Computed values

Q: What does optB86b-vdW give for Cs<sub>2</sub>GeI<sub>4</sub> [I4/mmm]?
A: The net moment is 0.00 μB/formula unit.

Q: What does DFT (r2SCAN) give for RbYU2O8 [R-3m]?
A: The total magnetic moment per formula unit is 0.00 μB.

Q: What does r2SCAN+rVV10 give for Ag<sub>8</sub>CoSn<sub>3</sub>Te<sub>4</sub>S<sub>8</sub> [Fmm2]?
A: The magnetic moment is 3.02 μB/formula unit.

Task: estimate the DFT (r2SCAN) result for PdHf3O8 [Pnc2].
Answer: net moment per formula unit 0.00 μB

Q: What does DFT (r2SCAN) give for Sc<sub>6</sub>Ta<sub>3</sub>C<sub>8</sub>Br [P-3m1]?
A: The total spin moment is 0.00 μB/formula unit.

Q: What does DFT (r2SCAN) give for filled skutterudite SrFe<sub>4</sub>Sb<sub>12</sub>?
A: The net magnetic moment is 0.00 μB/formula unit.

Q: What does r2SCAN+rVV10 give for CrCd<sub>16</sub>Sn<sub>15</sub>As<sub>24</sub>P<sub>8</sub> [P1]?
A: The magnetic moment is 0.00 μB/formula unit.

Q: What does r2SCANh give for Ca<sub>8</sub>Ge<sub>15</sub>MoO<sub>40</sub> [Pm] (remark: the magnetic order is undecided)?
A: The total spin moment is 2.00 μB per formula unit.

Task: estimate the DFT (r2SCAN) result for Pd<sub>2</sub>Cu<sub>3</sub> [P4/mmm].
Answer: total magnetic moment 0.00 μB per formula unit

Q: What does DFT (PBE) give for kagome-staircase Ni<sub>3</sub>V<sub>2</sub>O<sub>8</sub>?
A: The total magnetic moment is 2.00 μB per formula unit.

Q: What does DFT (PBE) give for FePt [Pm-3m] (remark: not the ground state)?
A: The total magnetic moment is 3.45 μB/formula unit.

Q: What does r2SCAN+D3(BJ) give for Ta<sub>3</sub>TiV<sub>2</sub>Cu<sub>2</sub> [Pmm2] (remark: another spin order may be lower)?
A: The total spin moment per formula unit is 1.58 μB.